Calculated properties

Within r2SCAN+rVV10, wurtzite magnesium monosulfide is found to have a total spin moment per formula unit of 0.00 μB.
RhCo in Pm-3m was studied in DFT (r2SCAN), where its total spin moment per formula unit equals 3.3 μB.
FeLi2Te2 in P-4m2 was studied in HSEsol (remark: not the ground state), where its total spin moment per formula unit equals 4.0 μB.
Within r2SCANh, Ti15HfSr4Ba12O48 in R3m is found to have a total spin moment per formula unit of 0.00 μB.
WSc2Si2 in P4/mbm was studied in DFT (r2SCAN), where its total spin moment per formula unit equals 0.00 μB.
Within r2SCAN+rVV10, calcium fluoride bromide in R-3m is found to have a total spin moment per formula unit of 0.00 μB.
NiAg3F6 in P2_1/c was studied in r2SCANh, where its total spin moment per formula unit equals 1.0 μB.
Within DFT (r2SCAN), CoYBC in P4/nmm is found to have a total spin moment per formula unit of 0.00 μB.